compound  space group  functional  remark  magnetic moment [μB/formula unit]
tetragonal Na₄MoO₅  #79  DFT (r2SCAN)  -  0.00
rhombohedral Y₂Mn₃Te₃O₁₈  #155  r2SCAN+rVV10  the magnetic order is undecided  3.00
orthorhombic RbMg₂BiTe  #62  HSE06+D3  -  0.00
tetragonal MnCrI₅  #82  r2SCAN+U  -  8.00